Calculated properties

TiGeMoO6 [P-31c, trigonal] by r2SCAN+U => bulk modulus 238 GPa
elpasolite Cs2KCrF6 by r2SCAN+U => bulk modulus 41 GPa
TiZn2Al [P4/mmm] by DFT-r2SCAN => bulk modulus 116 GPa
NbMoRu [P4/nmm, tetragonal] by DFT-r2SCAN => bulk modulus 238 GPa
ThCuPSe [P3m1, trigonal] by DFT-r2SCAN => bulk modulus 76 GPa
ordered Hf0.5Zr1.5Sb [P-4m2, tetragonal] by DFT-r2SCAN => bulk modulus 117 GPa
Lu2Hf3 [P21/m] by DFT-r2SCAN => bulk modulus 79 GPa
NbIrAl2 [P4/mmm, tetragonal] by DFT (LDA) => bulk modulus 196 GPa